* hexagonal TiCrAlC in P63mc: r²SCAN convex hull distance ΔE_hull 159 meV/atom, cohesive energy 5.29 eV per atom, N(EF) 0.42 per eV per atom, unrenormalised electronic heat capacity coefficient 3.92 mJ/(mol K²), density ρ 4.62 g/cm³
* rhombohedral PtTi3Se6 in R-3: r²SCAN convex hull distance ΔE_hull 94 meV/atom, cohesive energy 4.59 eV per atom, N(EF) 0.34 per eV per atom, unrenormalised electronic heat capacity coefficient 8.1 mJ/(mol K²), density ρ 6.62 g/cm³, energy of formation including the spin-orbit interaction -1.094 eV per atom
* cubic Ca5B3N6 in Im-3m: r²SCAN convex hull distance ΔE_hull 41 meV/atom, cohesive energy 5.39 eV per atom, N(EF) 0.38 per eV per atom, unrenormalised electronic heat capacity coefficient 12.5 mJ/(mol K²), density ρ 2.66 g/cm³
* tetragonal ZrPd5In4 in P4/mmm: r²SCAN convex hull distance ΔE_hull 68 meV/atom, cohesive energy 4.17 eV per atom, N(EF) 0.39 per eV per atom, unrenormalised electronic heat capacity coefficient 9.2 mJ/(mol K²), density ρ 10.08 g/cm³
* monoclinic La6RuIr2 in P21/c: r²SCAN convex hull distance ΔE_hull 40 meV/atom, cohesive energy 5.43 eV per atom, N(EF) 0.85 per eV per atom, unrenormalised electronic heat capacity coefficient 18.00 mJ/(mol K²), density ρ 7.89 g/cm³, energy of formation including the spin-orbit interaction -0.505 eV per atom
* Ca6YSe8 in Fm-3m: r2SCAN+rVV10 convex hull distance ΔE_hull 85 meV/atom, cohesive energy 4.77 eV per atom, N(EF) 0.48 per eV per atom, unrenormalised electronic heat capacity coefficient 16.9 mJ/(mol K²), density ρ 3.92 g/cm³
* orthorhombic Y2Si in Pnma: r²SCAN convex hull distance ΔE_hull 55 meV/atom, cohesive energy 4.94 eV per atom, N(EF) 0.37 per eV per atom, unrenormalised electronic heat capacity coefficient 2.64 mJ/(mol K²), density ρ 4.46 g/cm³
* orthorhombic Y3RhIr2Zn2In in Amm2: r²SCAN convex hull distance ΔE_hull 25 meV/atom, cohesive energy 4.91 eV per atom, N(EF) 0.59 per eV per atom, unrenormalised electronic heat capacity coefficient 12.51 mJ/(mol K²), density ρ 9.39 g/cm³, energy of formation including the spin-orbit interaction -0.741 eV per atom
* monoclinic Rb3NaU2S6 in C2/m: r2SCAN+rVV10 convex hull distance ΔE_hull 0.0 meV/atom, cohesive energy 4.56 eV per atom, N(EF) 0.16 per eV per atom, unrenormalised electronic heat capacity coefficient 4.4 mJ/(mol K²), density ρ 4.73 g/cm³, energy of formation including the spin-orbit interaction -1.727 eV per atom
* orthorhombic Ti6ZnIn5 in Cmmm: r²SCAN convex hull distance ΔE_hull 6 meV/atom, cohesive energy 3.73 eV per atom, N(EF) 0.34 per eV per atom, unrenormalised electronic heat capacity coefficient 9.6 mJ/(mol K²), density ρ 6.89 g/cm³
* Cu2PtAl in F-43m: r²SCAN convex hull distance ΔE_hull 68 meV/atom, cohesive energy 4.75 eV per atom, N(EF) 0.30 per eV per atom, unrenormalised electronic heat capacity coefficient 2.88 mJ/(mol K²), density ρ 11.09 g/cm³, energy of formation including the spin-orbit interaction -0.474 eV per atom
* hexagonal TaVGe in P-62m: r²SCAN convex hull distance ΔE_hull 43 meV/atom, cohesive energy 5.93 eV per atom, N(EF) 0.20 per eV per atom, unrenormalised electronic heat capacity coefficient 1.44 mJ/(mol K²), density ρ 10.98 g/cm³, energy of formation including the spin-orbit interaction -0.429 eV per atom
* La3Mg4Rh4 in Immm: r²SCAN convex hull distance ΔE_hull 43 meV/atom, cohesive energy 4.23 eV per atom, N(EF) 0.42 per eV per atom, unrenormalised electronic heat capacity coefficient 10.8 mJ/(mol K²), density ρ 6.47 g/cm³
* cubic Cu3FeS4 in P-43m: r²SCAN convex hull distance ΔE_hull 49 meV/atom, cohesive energy 3.89 eV per atom, N(EF) 0.35 per eV per atom, unrenormalised electronic heat capacity coefficient 6.64 mJ/(mol K²), density ρ 4.12 g/cm³; vs observed: Cu3FeS4 (idaite): density 4.2 g/cm³ (specific gravity)
* monoclinic ZrNbNiSi2 in C2/m: r²SCAN convex hull distance ΔE_hull 43 meV/atom, cohesive energy 6.07 eV per atom, N(EF) 0.48 per eV per atom, unrenormalised electronic heat capacity coefficient 5.65 mJ/(mol K²), density ρ 6.60 g/cm³
* monoclinic Ca2ZnSi2 in C2/m: r²SCAN convex hull distance ΔE_hull 57 meV/atom, cohesive energy 3.50 eV per atom, N(EF) 0.27 per eV per atom, unrenormalised electronic heat capacity coefficient 3.25 mJ/(mol K²), density ρ 3.02 g/cm³